Computed values

HSE predicts that Kᵢ migration in molybdenum(IV) sulfide [P6₃/mmc, no. 194] (bulk 2H, q=+1) (remark: r2SCAN's barrier changed by -0.35 eV from the smaller supercell to the larger, so it may not be converged in the cell's size) has an E_mig within the (0 0 1) plane of 1.32 eV.
r²SCAN+rVV10 gives Cs2Po [Fm-3m] an average Cs Bader charge of 0.72 e and an average Po Bader charge of -1.44 e.